First-principles data

compound; space group; functional; remark; magnetic moment [μB per formula unit]
Fe2 Ga1 O4; P41, #76; r2SCAN+U; -; 0.00
Co1 Fe1 Ge2 Zr1; I-4m2, #119; r2SCAN; -; 0.00
tellurium dioxide; P212121, #19; r2SCAN+D4; -; 0.00
Cl6 Sr1 Ti1 Tl1; Cc, #9; r2SCAN+U+rVV10; -; 1.00
BaSrMnTeO6; F-43m; BEEF-vdW; not the ground state; 5.0
Cu1 Hf2 Mn1; Fm-3m, #225; r2SCAN; -; 0.00
Ba2 Co1 Fe1 O6; Fm-3m, #225; PBEsol; another spin order may be lower; 6.20
Fe1 La2 Ni1 O6; R-3, #148; LDA; doubtful: the cells may be in different spin or electronic states, so their differences needn't come from the stated change; 3.98
PrNiSi; P4/nmm; PBEsol; another spin order may be lower; 2.38
Mo3Pt2N; P4132; r2SCAN; -; 0.00
Cu3Au-type PtNi3; -; WC; -; 2.31
Ag3 Cs1 S2; C2/m, #12; r2SCAN+rVV10; -; 0.00
K2 Te2 Zn1; Ibam, #72; HSE06; -; 0.00
Be3 O24 Si9 Y2; P6/m, #175; r2SCAN; -; 0.00
Al1 C2 Ta1 Y2; P63/mmc, #194; r2SCAN; -; 0.00
BaFe2HfO6; P4/mmm; HSE06; another spin order may be lower; 9.99